Calculated properties

[DFT-r2SCAN] BeO (space group Fm-3m, no. 225): density = 3.50 g/cm³, energy above the convex hull of competing phases = 504 meV atom⁻¹, cohesion energy = 5.79 eV per atom [measured: BeO (P63mc): cohesive energy = 1172 kJ/mol (heats of formation); BeO (α, P63mc): density = 3.01 g/cm³]
[r²SCAN+rVV10] MnGeI4 (space group C2/m, no. 12): energy barrier for interlayer sliding = 1.12 meV Å⁻²
[DFT-r2SCAN] PdAuGe2 (space group P-3m1): average net Bader charge per Pd atom = -0.35 e, average net Bader charge per Au atom = -0.52 e, average net Bader charge per Ge atom = 0.43 e
[r²SCAN+rVV10] Ag2O3(110) (Fdd2)/AlAs(110) (F-43m) junction: work of separation = 5.37 J/m2, minimum interfacial distance = 1.69 angstrom, interfacial dipole = 1.25 eV
[r²SCAN+U shifted to the HSE06 gap] NiSnF6 (space group C2/m): direct absorption onset at α = 1 μm⁻¹ = 6.09 eV, calculated absorption threshold measured from the band-gap energy = 0.72 eV, direct absorption onset at α = 10 μm⁻¹ = 6.70 eV, direct-transition absorption coefficient α(589 nm) = 0.00 per μm, photovoltaic efficiency limit of a 0.5 μm film from direct optical transitions = 0.0 %
[DFT-r2SCAN] Cu3AsS4 (space group Pmn21), +1% biaxial strain in the (100) plane, other dimensions held: average distance from each atom to its closest neighbor = 2.269 angstrom, d_min(S–first shell) = 2.249 angstrom, distance from sulfur to the furthest atom in its first coordination sphere = 2.317 angstrom
[DFT-PBEsol] Sr2PdSn6 (space group Cmce, no. 64), (101) facet: surface formation energy = 0.7 J/m2
[DFT-r2SCAN] YPt4CuGa2 (space group R-3m): 4d-projected local density of states at the Fermi level per eV per yttrium atom = 0.47, 5d-projected local density of states at the Fermi level per eV per platinum atom = 0.21, 3d-projected local density of states at the Fermi level per eV per copper atom = 0.15, 4s-projected local density of states at the Fermi level per eV per gallium atom = 0.044, 4p-projected local density of states at the Fermi level per eV per gallium atom = 0.32
[DFT-r2SCAN] Ni6Cu3Zn (space group Cm, no. 8): mean Bader atomic volume of nickel = 11.2 Å³, mean Bader atomic volume of copper = 11.1 Å³, mean Bader atomic volume of zinc = 10.7 Å³
[DFT-r2SCAN] V6CN (space group P1, no. 1): V/N = 11 Å³/atom
[DFT-r2SCAN] Ta3V3Ir2 (space group Pmm2, no. 25): DOS at the Fermi level (SOC included) = 0.47 per eV per atom, atomisation energy per atom including spin-orbit effects = 6.65 eV per atom
[DFT-r2SCAN] InRuO4 (space group P21/c): shortest Ru–O bond length = 1.91 angstrom, shortest In–O bond length = 2.10 angstrom
[r²SCAN+U] VP4O12 (space group Pbcn): vanadium 3d occupation number per atom = 2.9, band center ε_3d − E_VBM of occupied V states = -3.83 eV, phosphorus 3p occupation number per atom = 1.1, band center ε_3p − E_VBM of occupied P states = -6.56 eV, oxygen 2p occupation number per atom = 4.9, band center ε_2p − E_VBM of occupied O states = -3.94 eV
[DFT-r2SCAN] TmBi2O4Cl (space group P4/mmm, no. 123), at 300 K: median group velocity of heat-carrying phonons along the direction of highest thermal conductivity = 2.1 km/s, median relaxation time of heat-carrying phonons along the highest-κ direction = 11 ps
[DFT-r2SCAN] RbMnAsO (space group Pmc2_1, no. 26): energy above the convex hull = 222 meV atom⁻¹, cohesion energy = 3.47 eV per atom, density = 4.32 g/cm³
[r²SCAN with HSE06 band edges] AgCu2PSe4 (space group I-42m), Tb on Ag's site (remark: further charges may be stable): photoluminescence linewidth at 300 K for recombination of a conduction-band electron with the defect in charge state +2 = 0.23 eV